Computed values

Compound	Space group	Theory	Remark	Result
GaPt₅P	P4/mmm	HSE06 + SOC	-	undoped conductivity over relaxation time (300 K) 170 ×10¹⁸ per Ω m s; undoped conductivity over relaxation time (600 K) 170 ×10¹⁸ per Ω m s; undoped conductivity over relaxation time (900 K) 180 ×10¹⁸ per Ω m s
RhPdAgO₄	Imma	r2SCAN + SOC	The undoped crystal's own electrons and holes change the coefficient by 10 μV/K or more up to 10¹⁸ per cm³ at 300 K, up to 10²⁰ at 600 K and up to 10²¹ at 900 K, and the second set's often at heavier doping and lower temperature too. Those values, of which some even have their sign reversed, hang on the gap, and on giving electrons and holes the same relaxation time. r2SCAN usually makes a gap too narrow. HSE06 gives these bands a gap of 1.21 eV	undoped conductivity over relaxation time (300 K) 0.019 ×10¹⁸ per Ω m s; undoped conductivity over relaxation time (600 K) 0.70 ×10¹⁸ per Ω m s; undoped conductivity over relaxation time (900 K) 3.0 ×10¹⁸ per Ω m s
CdHgTe₂	R3m	r2SCAN + SOC	The undoped crystal's own electrons and holes change the coefficient by 10 μV/K or more up to 10¹⁹ per cm³ at 300 K, up to 10¹⁹ at 600 K and up to 10²⁰ at 900 K, and the second set's often at heavier doping and lower temperature too. Those values, of which some even have their sign reversed, hang on the gap, and on giving electrons and holes the same relaxation time. r2SCAN can close a real gap. HSE06 gives these bands a gap of 0.32 eV	undoped conductivity over relaxation time (300 K) 0.39 ×10¹⁸ per Ω m s; undoped conductivity over relaxation time (600 K) 1.0 ×10¹⁸ per Ω m s; undoped conductivity over relaxation time (900 K) 1.9 ×10¹⁸ per Ω m s
Al₂CuAgSe₄	I4̄2m	r2SCAN + SOC	The undoped crystal's own electrons and holes change the coefficient by 10 μV/K or more up to 10¹⁸ per cm³ at 900 K, and the second set's often at heavier doping and lower temperature too. Those values hang on the gap, and on giving electrons and holes the same relaxation time. r2SCAN usually makes a gap too narrow. HSE06 gives these bands a gap of 1.68 eV	undoped conductivity over relaxation time (a, 600 K) 0.00018 ×10¹⁸ per Ω m s; undoped conductivity over relaxation time (a, 900 K) 0.012 ×10¹⁸ per Ω m s; undoped conductivity over relaxation time (c, 600 K) 0.00014 ×10¹⁸ per Ω m s; undoped conductivity over relaxation time (c, 900 K) 0.0086 ×10¹⁸ per Ω m s
AgGeSiP₃	Cm	HSE06 + SOC	-	undoped conductivity over relaxation time (best conducting, 300 K) 0.011 ×10¹⁸ per Ω m s; undoped conductivity over relaxation time (best conducting, 600 K) 0.77 ×10¹⁸ per Ω m s; undoped conductivity over relaxation time (best conducting, 900 K) 4.2 ×10¹⁸ per Ω m s; undoped conductivity over relaxation time (second, 300 K) 0.0031 ×10¹⁸ per Ω m s; undoped conductivity over relaxation time (second, 600 K) 0.16 ×10¹⁸ per Ω m s; undoped conductivity over relaxation time (second, 900 K) 0.70 ×10¹⁸ per Ω m s
PdCa₂BaO₅	Immm	r2SCAN + SOC	The undoped crystal's own electrons and holes change the coefficient by 10 μV/K or more up to 10²⁰ per cm³ at 300 K, up to 10²¹ at 600 K and up to 10²¹ at 900 K, and the second set's often at heavier doping and lower temperature too. Those values, of which some even have their sign reversed, hang on the overlap, and on giving electrons and holes the same relaxation time. r2SCAN can close a real gap. HSE06 gives these bands a gap of 1.29 eV	undoped conductivity over relaxation time (a, 300 K) 13 ×10¹⁸ per Ω m s; undoped conductivity over relaxation time (a, 600 K) 38 ×10¹⁸ per Ω m s; undoped conductivity over relaxation time (a, 900 K) 72 ×10¹⁸ per Ω m s; undoped conductivity over relaxation time (b, 300 K) 1.3 ×10¹⁸ per Ω m s; undoped conductivity over relaxation time (b, 600 K) 2.4 ×10¹⁸ per Ω m s; undoped conductivity over relaxation time (b, 900 K) 3.1 ×10¹⁸ per Ω m s
Ag₂KSbS₄	I4̄2m	r2SCAN + SOC	The undoped crystal's own electrons and holes change the coefficient by 10 μV/K or more up to 10¹⁹ per cm³ at 900 K, and the second set's often at heavier doping and lower temperature too. Those values hang on the gap, and on giving electrons and holes the same relaxation time. r2SCAN usually makes a gap too narrow. HSE06 gives these bands a gap of 1.28 eV	undoped conductivity over relaxation time (300 K) 6.4e-06 ×10¹⁸ per Ω m s; undoped conductivity over relaxation time (600 K) 0.0069 ×10¹⁸ per Ω m s; undoped conductivity over relaxation time (900 K) 0.091 ×10¹⁸ per Ω m s
2H-InCuO₂	-	HSE06 + SOC	-	undoped conductivity over relaxation time (900 K) 0.00046 ×10¹⁸ per Ω m s